With PET-OMat-S (machine-learned potential), we obtain for Zr3TiSiAl3 (Pm) a volume of the unit cell of 145.3 Å³ and a number of atoms in the cell of 8.

Calculations on Cu4SbTe3 (Pmm2) with DFT-r2SCAN yield a volume of the conventional unit cell of 187.4 Å³ and a number of formula units Z of 1.

Calculations on Ir4Se3SF4 (R3m) with vdW-DF3-opt1 yield a unit cell volume (hexagonal axes) of 603.9 Å³ and a number of atoms in the cell of 36.

Calculations on orthorhombic Ni7PdPtFe3 (No. 69) with DFT-PBEsol yield a cell volume of 1101 Å³ and a number of atoms in the cell of 96.

Calculations on tetragonal Sn2AuSrGe (No. 107) with PET-OMAD-S (machine-learned potential) yield a volume of the conventional unit cell (Z = 2) of 249.9 Å³.

With MACE-MPA-0 (machine-learned potential), we obtain for MnCuAs (Pmm2) a unit cell volume of 88.35 Å³, a number of atoms in the cell of 6 and a volume per atom of 14.72 Å³.

Calculations on CoPtNi2Ge2 (P4mm) with DFT-PBEsol yield a unit cell volume of 75.98 Å³ and a number of formula units Z of 1.

Calculations on orthorhombic Ga2In4Ba (No. 65) with DFT-r2SCAN yield a cell volume V of 371.1 Å³ and a number of atoms in the cell of 14.

Calculations on monoclinic ordered RaSr0.5Ca0.5Br4 (No. 12) with DFT-PBEsol yield a volume of the unit cell (24 atoms) of 837.9 Å³.

With DFT-PBEsol, we obtain for rhombohedral Fe3Mn2Ge3 (No. 166) (remark: doubtful) a unit cell volume (hexagonal axes) of 271.9 Å³ and a number of formula units Z of 3.

With DFT-PBEsol, we obtain for AlBiO3 (C2/m) a conventional cell volume of 241.6 Å³, a number of atoms in the cell of 20 and a volume per atom of 12.08 Å³.

With r2SCAN+D3(BJ), we obtain for hexagonal Y2O3 (No. 194) a unit cell volume (Z = 2) of 151.1 Å³ and a volume per atom of 15.11 Å³.

Calculations on orthorhombic IrTi6Hf16AsO48 (No. 65) with DFT-r2SCAN yield a cell volume of 1699 Å³ and a number of atoms in the cell of 144.

Calculations on orthorhombic HfZn2O4 (No. 74) with DFT-PBEsol yield a cell volume (Z = 4) of 326.4 Å³.

Calculations on cubic In3Ce (No. 221) with vdW-DF-cx yield a unit cell volume of 99.76 Å³ and a number of atoms in the cell of 4.

With MACE-MPA-0 (machine-learned potential), we obtain for cubic Mn4N (No. 221) a volume of the unit cell (Z = 1) of 52.13 Å³ and a volume per atom of 10.43 Å³.

Calculations on tetragonal Ru2CeSi2 (No. 139) with DFT-PBEsol yield a unit cell volume (10 atoms) of 165.6 Å³.

With CAM-B3LYP, we obtain for trigonal ZrTi2Sr3O9 (No. 164) a conventional cell volume of 189.0 Å³ and a number of atoms in the cell of 15.

Calculations on LaRhIn4Si2 (P4/mmm) with DFT-r2SCAN yield a unit-cell volume of 177.7 Å³ and a number of atoms in the cell of 8.

Calculations on MgTaCo4Ga2 (P4/mmm) with DFT-r2SCAN yield a conventional cell volume (8 atoms) of 100.1 Å³ and a volume per atom of 12.51 Å³.

With DFT-r2SCAN, we obtain for tetragonal CdNaKTe2 (No. 119) a conventional cell volume of 340.6 Å³ and a number of atoms in the cell of 10.

With PET-OMat-S (machine-learned potential), we obtain for ScAgCuAl (F-43m) a unit-cell volume of 264.0 Å³, a number of formula units Z of 4 and a volume per atom of 16.50 Å³.

With PBEsol+D3(BJ), we obtain for trigonal Hg3S2Te (No. 156) a unit cell volume (6 atoms) of 165.3 Å³.

With DFT-r2SCAN, we obtain for Zr2Ir3Ni3 (Pmmm) a unit cell volume of 114.7 Å³ and a number of formula units Z of 1.